Calculated properties

Q: What does r²SCAN give for La3NiSi3 [Imm2]?
A: The energy above hull is 27 meV/atom, the cohesive energy is 5.12 eV/atom, the states at Fermi level is 0.63 per eV per atom, the unenhanced Sommerfeld coefficient is 10.36 mJ/(mol K²) and the density is 5.63 g/cm³.

Q: What does r²SCAN give for VMnCo4Ga2 [R-3m]?
A: The energy above hull is 0.0 meV/atom, the cohesive energy is 4.36 eV/atom, the states at Fermi level is 0.38 per eV per atom, the unenhanced Sommerfeld coefficient is 7.12 mJ/(mol K²) and the density is 8.53 g/cm³.

Q: What does r²SCAN give for V2CoNi [P4/mmm]?
A: The energy above hull is 63 meV/atom, the cohesive energy is 4.80 eV/atom, the states at Fermi level is 0.86 per eV per atom, the unenhanced Sommerfeld coefficient is 8.12 mJ/(mol K²) and the density is 7.86 g/cm³.

Q: What does r²SCAN give for Ca2Ag2In [P4/mbm]?
A: The energy above hull is 38 meV/atom, the cohesive energy is 2.84 eV/atom, the states at Fermi level is 0.52 per eV per atom, the unenhanced Sommerfeld coefficient is 6.15 mJ/(mol K²) and the density is 5.43 g/cm³.

Task: estimate the r²SCAN result for Y8Ag2Zn [C2/m].
Answer: energy above hull 27 meV/atom, cohesive energy 3.82 eV/atom, states at Fermi level 0.71 per eV per atom, unenhanced Sommerfeld coefficient 18.5 mJ/(mol K²) and density 5.36 g/cm³

Q: What does r²SCAN give for Mg3ZnSn2 [Ibam]?
A: The energy above hull is 102 meV/atom, the cohesive energy is 2.29 eV/atom, the states at Fermi level is 0.28 per eV per atom, the unenhanced Sommerfeld coefficient is 3.96 mJ/(mol K²), the density is 4.58 g/cm³ and the formation energy with spin-orbit coupling is -0.103 eV/atom.

Q: What does r²SCAN give for ZrPtSi [Pnma]?
A: The lowest optical phonon at the zone centre (negative if imaginary) is 76.94 cm⁻¹, the mean linear thermal expansion coefficient at 300 K is 7.841 10⁻⁶/K, the mean Grüneisen parameter at 300 K is 2.018, the heat capacity at constant pressure at 300 K is 68.67 J/(mol K) and the entropy at 298.15 K is 87.78 J/(mol K).

Task: estimate the PBEsol+DMFT result for Ti2Ru3Ni2Al3 [P4mm].
Answer: electronic heat capacity coefficient γ 8.22 mJ/(mol K²)

Task: estimate the r²SCAN result for Bi2Nb3S6 [P63/mcm].
Answer: energy above hull 0.0 meV/atom, cohesive energy 4.84 eV/atom, states at Fermi level 0.34 per eV per atom, unenhanced Sommerfeld coefficient 8.8 mJ/(mol K²), density 5.87 g/cm³ and formation energy with spin-orbit coupling -1.062 eV/atom

Q: What does PBEsol+DMFT give for a free-standing 2D crystal of Ni3GeTe2 (bilayer, 0° twist, Te atop Te)?
A: The electronic heat capacity coefficient γ is 8.430 mJ/(mol K²).

Task: estimate the r2SCAN+rVV10 result for amorphous Hf23.7Zr14.5O32.8N29.1 (remark: a learned potential made the glass).
Answer: vibrational entropy at 300 K 2.42 k_B per atom and zero-point energy 67.9 meV/atom

Task: estimate the r²SCAN result for TaNbNi4Ir2 [Amm2].
Answer: energy above hull 15 meV/atom, cohesive energy 6.36 eV/atom, states at Fermi level 0.32 per eV per atom, unenhanced Sommerfeld coefficient 6.00 mJ/(mol K²), density 14.12 g/cm³ and formation energy with spin-orbit coupling -0.454 eV/atom

Q: What does r²SCAN give for Ca2Rh3ZnGe4 [P-4m2]?
A: The energy above hull is 114 meV/atom, the cohesive energy is 4.38 eV/atom, the states at Fermi level is 0.57 per eV per atom, the unenhanced Sommerfeld coefficient is 13.5 mJ/(mol K²) and the density is 6.83 g/cm³.

Task: estimate the r²SCAN result for TaFeCoNi [Pmmm].
Answer: energy above hull 142 meV/atom, cohesive energy 5.61 eV/atom, states at Fermi level 0.32 per eV per atom, unenhanced Sommerfeld coefficient 3.04 mJ/(mol K²), density 12.1 g/cm³ and formation energy with spin-orbit coupling -0.117 eV/atom

Task: estimate the r²SCAN result for Sc2NiPd5 [Pbam].
Answer: energy above hull 14 meV/atom, cohesive energy 4.93 eV/atom, states at Fermi level 0.52 per eV per atom, unenhanced Sommerfeld coefficient 9.76 mJ/(mol K²) and density 9.30 g/cm³

Q: What does r2SCAN+rVV10 give for Sr2InTeS5 [Cmc21]?
A: The energy above hull is 81 meV/atom, the cohesive energy is 3.98 eV/atom, the states at Fermi level is 0.05 per eV per atom, the unenhanced Sommerfeld coefficient is 1.08 mJ/(mol K²), the density is 4.26 g/cm³ and the formation energy with spin-orbit coupling is -1.269 eV/atom.

Task: estimate the GGA-PBEsol result for T2-MgAl2C2 [P-3m1].
Answer: lowest optical phonon at the zone centre (negative if imaginary) 220.7 cm⁻¹, mean linear thermal expansion coefficient at 300 K 9.194 10⁻⁶/K, thermal expansion coefficient across the c axis at 300 K 5.322 10⁻⁶/K, thermal expansion coefficient along the c axis at 300 K 16.94 10⁻⁶/K, mean Grüneisen parameter at 300 K 1.455 and heat capacity at constant pressure at 300 K 89.00 J/(mol K)

Q: What does PBEsol+DMFT give for HfNi2Si2 [I4/mmm]?
A: The electronic heat capacity coefficient γ is 5.780 mJ/(mol K²).

Task: estimate the r²SCAN result for La2Pt4SnSi3 [P-4m2].
Answer: energy above hull 49 meV/atom, cohesive energy 5.88 eV/atom, states at Fermi level 0.54 per eV per atom, unenhanced Sommerfeld coefficient 12.8 mJ/(mol K²), density 10.82 g/cm³ and formation energy with spin-orbit coupling -1.077 eV/atom

Task: estimate the PBEsol+DMFT result for SrZrCo2 [P4/mmm].
Answer: electronic heat capacity coefficient γ 17.460 mJ/(mol K²)

Task: estimate the r²SCAN result for Y4AuZn3 [P4/mmm].
Answer: energy above hull 8 meV/atom, cohesive energy 3.56 eV/atom, states at Fermi level 0.78 per eV per atom, unenhanced Sommerfeld coefficient 14.72 mJ/(mol K²), density 6.84 g/cm³ and formation energy with spin-orbit coupling -0.532 eV/atom

Task: estimate the r2SCAN+U+rVV10 result for Cs3NaMn2Cl9 [P-3m1].
Answer: energy above hull 0.0 meV/atom, states at Fermi level 0.15 per eV per atom, unenhanced Sommerfeld coefficient 5.4 mJ/(mol K²) and density 3.54 g/cm³

Task: estimate the r²SCAN result for PtCu14Au [Amm2].
Answer: energy above hull 41 meV/atom, cohesive energy 3.99 eV/atom, states at Fermi level 0.29 per eV per atom, unenhanced Sommerfeld coefficient 10.7 mJ/(mol K²), density 10.89 g/cm³ and formation energy with spin-orbit coupling -0.017 eV/atom

Task: estimate the r²SCAN result for GeRuS [Pmn21].
Answer: vibrational entropy (50 K) 3.3 J/(mol K), vibrational entropy (100 K) 17.1 J/(mol K), vibrational entropy (200 K) 48.9 J/(mol K), vibrational entropy (298 K) 73.5 J/(mol K), vibrational entropy (600 K) 122.4 J/(mol K) and vibrational entropy (1000 K) 159.9 J/(mol K)

Task: estimate the r²SCAN result for scheelite-type YAsO4 [I41/a].
Answer: isochoric heat capacity (50 K) 12.0 J/(mol K), isochoric heat capacity (100 K) 42.0 J/(mol K), isochoric heat capacity (200 K) 84.6 J/(mol K), isochoric heat capacity (298 K) 108.0 J/(mol K), isochoric heat capacity (600 K) 135.6 J/(mol K) and isochoric heat capacity (1000 K) 144.0 J/(mol K)
Experiment gives YAsO4 (I41/amd) a heat capacity of 120.75 J/(mol K) (single crystal, 298.15 K).

Task: estimate the r²SCAN result for RhAu7 [Fm-3m].
Answer: energy above hull 71 meV/atom, cohesive energy 3.60 eV/atom, states at Fermi level 0.59 per eV per atom, unenhanced Sommerfeld coefficient 11.12 mJ/(mol K²), density 18.07 g/cm³ and formation energy with spin-orbit coupling 0.059 eV/atom

Task: estimate the r²SCAN result for Pt3B [P2221].
Answer: energy above hull 0.0 meV/atom, cohesive energy 6.05 eV/atom, states at Fermi level 0.46 per eV per atom, unenhanced Sommerfeld coefficient 4.36 mJ/(mol K²), density 17.95 g/cm³ and formation energy with spin-orbit coupling -0.204 eV/atom

Q: What does PBEsol+DMFT give for TiB2 [R-3m]?
A: The electronic heat capacity coefficient γ is 2.751 mJ/(mol K²).
When TiB2 (phase not stated) is measured, the Sommerfeld coefficient is 1.401 mJ/(mol K²) (traces of a second phase).

Task: estimate the r2SCAN+rVV10, harmonic, at constant volume result for WSi2N4 [P-6m2].
Answer: harmonic heat capacity at 298 K by r2SCAN 97.3 J/(mol K)

Q: What does r²SCAN give for CaLa2YRu [P4/mmm]?
A: The energy above hull is 62 meV/atom, the cohesive energy is 4.24 eV/atom, the states at Fermi level is 0.95 per eV per atom, the unenhanced Sommerfeld coefficient is 11.25 mJ/(mol K²) and the density is 4.83 g/cm³.

Q: What does r2SCAN+rVV10 give for La4Bi2SbP [P2/m]?
A: The energy above hull is 41 meV/atom, the cohesive energy is 4.99 eV/atom, the states at Fermi level is 0.09 per eV per atom, the unenhanced Sommerfeld coefficient is 1.68 mJ/(mol K²), the density is 6.94 g/cm³ and the formation energy with spin-orbit coupling is -1.448 eV/atom.

Task: estimate the r²SCAN result for Hf2Ni5P3 [Cmc21].
Answer: energy above hull 79 meV/atom, cohesive energy 5.45 eV/atom, states at Fermi level 0.40 per eV per atom, unenhanced Sommerfeld coefficient 9.4 mJ/(mol K²), density 9.74 g/cm³ and formation energy with spin-orbit coupling -0.837 eV/atom